Calculated properties

monoclinic NbAu5 in #10 was studied in DFT-HSE06, where its volume of the conventional unit cell (6 atoms) equals 105.4 Å³.
trigonal Ir2Co2PbGeO12 in #157 was studied in MACE-MPA-0 (machine-learned potential), where its cell volume V equals 202.2 Å³ and its number of formula units Z equals 1.
tetragonal Gd2OsIn8 in #123 was studied in DFT-r2SCAN, where its volume of the conventional unit cell (11 atoms) equals 261.5 Å³ and its volume per atom equals 23.77 Å³.
Within DFT-r2SCAN, trigonal Ga2AlNAs2 in #156 is found to have a volume of the unit cell (Z = 1) of 113.1 Å³.
Mg2VP3N8 in R3 was studied in DFT-r2SCAN, where its conventional cell volume (hexagonal axes) equals 1434 Å³, its number of formula units Z equals 9 and its volume per atom equals 11.38 Å³.
orthorhombic Sn5Sb6 in #65 was studied in DFT-r2SCAN, where its volume of the conventional unit cell equals 638.4 Å³, its number of atoms in the cell equals 22 and its volume per atom equals 29.02 Å³.
FeB-type hafnium monosilicide in #62 was studied in PET-OMAD-S (machine-learned potential), where its cell volume V equals 133.8 Å³, its number of formula units Z equals 4 and its volume per atom equals 16.73 Å³.
orthorhombic Ba2InZrSe5 in #36 was studied in r2SCAN+rVV10, where its volume of the conventional unit cell equals 1035 Å³ and its number of atoms in the cell equals 36.
trigonal Ru7Mn3 in #156 was studied in DFT-PBEsol, where its cell volume equals 125.1 Å³ and its number of atoms in the cell equals 10.
Within DFT-PBEsol, tetragonal tantalum phosphide (TaP) in #109 is found to have a volume of the conventional unit cell of 123.6 Å³ and a number of formula units Z of 4.
Within DFT-PBEsol, half-Heusler HfPdSn in F-43m is found to have a cell volume (12 atoms) of 248.0 Å³ and a volume per atom of 20.67 Å³.
K2Ag2TiS4 in C2 was studied in DFT-PBEsol, where its cell volume (Z = 4) equals 887.2 Å³ and its volume per atom equals 24.64 Å³.
tetragonal TiRhZn in #99 was studied in HISS, where its cell volume V (Z = 2) equals 86.79 Å³.
Within r2SCAN+rVV10, triclinic CsTiSeS2 in #2 is found to have a unit-cell volume (10 atoms) of 297.2 Å³.
Within DFT-HSE06, tetragonal LaIrSn3 in #107 is found to have a unit cell volume of 250.0 Å³, a number of atoms in the cell of 10 and a volume per atom of 25.00 Å³.
Within DFT-PBE, monoclinic LiPSe2 in #9 is found to have a cell volume V of 352.0 Å³ and a number of formula units Z of 4.
monoclinic Cd2Hg2SeS2Te in #6 was studied in Stillinger-Weber (force field), where its conventional cell volume equals 221.4 Å³ and its number of formula units Z equals 1.
Within r2SCAN+rVV10, orthorhombic KTaNbO5 in #38 is found to have a unit cell volume of 197.9 Å³ and a number of formula units Z of 2.
tetragonal CoGa3 in #136 was studied in DFT-PBEsol, where its conventional cell volume (Z = 4) equals 242.1 Å³.
triclinic GeTeS4 in #1 was studied in r2SCAN+rVV10, where its unit cell volume equals 1967 Å³ and its number of formula units Z equals 12.
cubic PbZrO3 in Pm-3m was studied in vdW-DF-C09, where its volume of the conventional unit cell equals 71.74 Å³ and its number of atoms in the cell equals 5.
Within PET-OMAD-S (machine-learned potential), GaBP2 in P3m1 is found to have a volume of the conventional unit cell (Z = 1) of 62.05 Å³.
Within DFT-r2SCAN, YGe3N5 in P-6m2 is found to have a conventional cell volume of 108.1 Å³, a number of atoms in the cell of 9 and a volume per atom of 12.01 Å³.
ScCo3B2 in P6/mmm was studied in DFT-r2SCAN, where its unit cell volume (Z = 1) equals 60.13 Å³.